{"compound": "Na2Nb4O7(SeO3)4", "space_group": "P-1", "method": "r²SCAN", "elastic stiffness C44 [GPa]": 28.4, "elastic stiffness C55 [GPa]": 32.7, "elastic stiffness C66 [GPa]": 35.7, "elastic stiffness C14 [GPa]": 4.1, "elastic stiffness C15 [GPa]": 1.9, "elastic stiffness C16 [GPa]": -10.9}
{"compound": "Ga2GeSe", "space_group": "I-42d", "method": "mBEEF", "E_f [eV atom⁻¹]": -0.28}
{"compound": "Sr3Ga2P4", "space_group": "C2/c", "method": "r2SCAN+rVV10", "ρ [g cm⁻³]": 3.94, "formation energy with respect to competing phases [meV/atom]": -15, "cohesive energy per atom [eV atom⁻¹]": 3.96, "expt.": "density 3.931 g/cm³ (monoclinic, single crystal, 200 K, X-ray density)"}
{"compound": "PbHg2Se2", "space_group": "C2/m", "method": "r2SCAN+rVV10", "ρ [g cm⁻³]": 9.05, "formation energy with respect to competing phases [meV/atom]": 60, "cohesive energy per atom [eV atom⁻¹]": 2.29, "DOS at EF [per eV per atom]": 0.05}
{"compound": "Ta2GaB", "space_group": "R3m", "method": "HSE", "theoretical band gap [eV]": 0.00}
{"compound": "C16H14MnN3O4", "space_group": "P-1", "method": "r2SCAN+rVV10", "conduction-band effective mass [m0]": 12.00}
{"compound": "Cs2PbSn2Te4", "space_group": "C2/m", "method": "HSE12", "theoretical widest DOS gap near the Fermi level EF [eV]": 1.232, "theoretical E_LUMO − E_HOMO [eV]": 1.232}
{"compound": "Au3Cd2AsO6", "space_group": "C2/m", "method": "vdW-DF3-opt2", "electronic density of states near the Fermi level (within about 0.4 eV) [states/eV per atom]": 0.182}
{"compound": "Eu2Ni3", "space_group": "P-3m1", "method": "SevenNet-l3i5 (machine-learned potential)", "remark": "doubtful: it relaxed to a cell whose proportions differ from the given one's by over 8%", "average volume per atom [Å^3/atom]": 25.3}
{"compound": "KCdRhF6", "space_group": "Imma", "method": "r²SCAN", "density of states effective mass for electrons [m0]": 4.8, "effective density of states in the conduction band at 300 K [per cm³]": 2.6e+20, "energy separation to the next conduction band [eV]": 0.96, "hole mass [m0]": 4.7, "valence-band density-of-states effective mass [m0]": 10, "VB effective density of states at 300 K [per cm³]": 8.3e+20}
{"compound": "La3SiSb", "space_group": "Cmmm", "method": "r2SCAN+rVV10", "density of electronic states at εF [per eV per atom]": 0.45}
{"compound": "NiAgCuAl", "space_group": "Pmmm", "system": "+2% biaxial strain in the (001) plane", "method": "EAM (force field)", "remark": "doubtful: it relaxed to a cell whose proportions differ from the given one's by over 8%", "E_strain [meV/atom]": 3.525, "half-trace of the in-plane stress tensor (compression negative) [GPa]": 1.843}
{"compound": "SrNi2Ir", "space_group": "R3m", "method": "r²SCAN", "imaginary part of the interband dielectric function at 3 eV": 11, "imaginary part of the interband dielectric function at 5 eV": 5.4}
{"compound": "Li4NCl", "space_group": "R-3m", "system": "holes", "method": "HSE06 with spin–orbit coupling", "thermopower at 600 K for a doping level of 1e+18 cm⁻³ [μV K⁻¹]": 719, "thermopower at 600 K for a doping level of 1e+19 cm⁻³ [μV K⁻¹]": 521, "thermopower at 600 K for a doping level of 1e+20 cm⁻³ [μV K⁻¹]": 323, "thermopower at 600 K for a doping level of 1e+21 cm⁻³ [μV K⁻¹]": 129}
{"compound": "BiSbTeO6", "space_group": "P-31c", "method": "r²SCAN", "O 2p orbital occupancy per atom": 5.0, "O 2p-band center vs. VBM (occupied states) [eV]": -4.05}
{"compound": "Ba2TeCl2", "space_group": "P-3m1", "method": "r2SCAN+rVV10", "average volume per atom [Å^3/atom]": 36.6}